DFT results

SrPtZn2 in Cmcm / r2SCAN / volume 21.6 Å³/atom
Cs3NaF4 in Pm-3m / PBE / shear modulus (Hill average) 10.70 GPa / Young's modulus (Hill average) 27.76 GPa / highest zone-centre vibration of the computed cell 169.7 cm⁻¹ / Poisson's ratio (Hill average) 0.297 / longitudinal speed of sound in a polycrystal 3.051 km/s / transverse speed of sound in a polycrystal 1.638 km/s
Na₂InBr₃ in P4/nmm, tetragonal / r²SCAN+rVV10 / mean energy of the longitudinal polar phonons 18 meV / static permittivity behind the polarons 14.6
ScCo₂Si₂ in Pbcm, orthorhombic / r2SCAN / energy of formation -0.64 eV/atom